Computed values

r²SCAN predicts that Sr5Ag3 in I4/mcm has a N_4d(EF) of Sr in states/(eV·Sr atom) of 0.62 and a N_4d(EF) of Ag in states/(eV·Ag atom) of 0.026.
r²SCAN gives Ca3PdPt8 in R3m a N_3d(EF) of Ca in states/(eV·Ca atom) of 0.11, a N_4d(EF) of Pd in states/(eV·Pd atom) of 0.28 and a N_5d(EF) of Pt in states/(eV·Pt atom) of 0.43.
r²SCAN predicts that Y₆Ru₅In in #65 has a N_4d(EF) of Y in states/(eV·Y atom) of 0.28, a N_4d(EF) of Ru in states/(eV·Ru atom) of 0.35, a N_5s(EF) of In in states/(eV·In atom) of 0.044 and a N_5p(EF) of In in states/(eV·In atom) of 0.20.
r²SCAN gives Zr2Ti4Au3N3 in C2/c a N_4d(EF) of Zr in states/(eV·Zr atom) of 0.56, a N_3d(EF) of Ti in states/(eV·Ti atom) of 0.84, a N_5d(EF) of Au in states/(eV·Au atom) of 0.13 and a N_2p(EF) of N in states/(eV·N atom) of 0.081.
r²SCAN gives Sc₂Mn₂Zn₁₅ in #166 a N_3d(EF) of Sc in states/(eV·Sc atom) of 1.08, a N_3d(EF) of Mn in states/(eV·Mn atom) of 0.68 and a N_3d(EF) of Zn in states/(eV·Zn atom) of 0.008.
r²SCAN gives Ba5In3 in P4/ncc a N_5d(EF) of Ba in states/(eV·Ba atom) of 0.65, a N_5s(EF) of In in states/(eV·In atom) of 0.012 and a N_5p(EF) of In in states/(eV·In atom) of 1.00.
r²SCAN gives LiEuAsS3 in P21/c a N_5d(EF) of Eu in states/(eV·Eu atom) of 0.007, a N_4f(EF) of Eu in states/(eV·Eu atom) of 1.02, a N_4s(EF) of As in states/(eV·As atom) of 0.001, a N_4p(EF) of As in states/(eV·As atom) of 0.005 and a N_3p(EF) of S in states/(eV·S atom) of 0.006.
r²SCAN gives LaAsO in P21/m a N_5d(EF) of La in states/(eV·La atom) of 0.058, a N_4f(EF) of La in states/(eV·La atom) of 0.023, a N_4s(EF) of As in states/(eV·As atom) of 0.022, a N_4p(EF) of As in states/(eV·As atom) of 0.28 and a N_2p(EF) of O in states/(eV·O atom) of 0.018.
r²SCAN gives Ni₈SiB₂ in #12 a N_3d(EF) of Ni in states/(eV·Ni atom) of 0.61, a N_3p(EF) of Si in states/(eV·Si atom) of 0.24 and a N_2p(EF) of B in states/(eV·B atom) of 0.20.
r²SCAN predicts that YIr₃Ge₂ in #191 has a N_4d(EF) of Y in states/(eV·Y atom) of 0.20, a N_5d(EF) of Ir in states/(eV·Ir atom) of 0.25, a N_4s(EF) of Ge in states/(eV·Ge atom) of 0.023 and a N_4p(EF) of Ge in states/(eV·Ge atom) of 0.13.
r²SCAN gives Zr₂CoSi in #26 a N_4d(EF) of Zr in states/(eV·Zr atom) of 0.62, a N_3d(EF) of Co in states/(eV·Co atom) of 0.47 and a N_3p(EF) of Si in states/(eV·Si atom) of 0.12.
r²SCAN predicts that Hf₆P₂S in #12 has a N_5d(EF) of Hf in states/(eV·Hf atom) of 0.73, a N_3p(EF) of P in states/(eV·P atom) of 0.079 and a N_3p(EF) of S in states/(eV·S atom) of 0.054.
r²SCAN predicts that LaCe₂Cu₂Al₇ in #166 has a N_5d(EF) of La in states/(eV·La atom) of 0.70, a N_4f(EF) of La in states/(eV·La atom) of 0.073, a N_5d(EF) of Ce in states/(eV·Ce atom) of 0.63, a N_4f(EF) of Ce in states/(eV·Ce atom) of 1.54, a N_3d(EF) of Cu in states/(eV·Cu atom) of 0.061 and a N_3p(EF) of Al in states/(eV·Al atom) of 0.24.
r2SCAN+U predicts that MnIO2 in R-3m has a N_3d(EF) of Mn in states/(eV·Mn atom) of 0.21, a N_5p(EF) of I in states/(eV·I atom) of 0.44 and a N_2p(EF) of O in states/(eV·O atom) of 0.19.
r²SCAN gives ordered Hf₂.₅Zr₀.₅Ru₂ in #123 a N_5d(EF) of Hf in states/(eV·Hf atom) of 0.34, a N_4d(EF) of Zr in states/(eV·Zr atom) of 0.79 and a N_4d(EF) of Ru in states/(eV·Ru atom) of 0.14.
r²SCAN predicts that La₂Ni₄AgSb₃ in #115 has a N_5d(EF) of La in states/(eV·La atom) of 0.54, a N_4f(EF) of La in states/(eV·La atom) of 0.075, a N_3d(EF) of Ni in states/(eV·Ni atom) of 0.49, a N_4d(EF) of Ag in states/(eV·Ag atom) of 0.047, a N_5s(EF) of Sb in states/(eV·Sb atom) of 0.016 and a N_5p(EF) of Sb in states/(eV·Sb atom) of 0.26.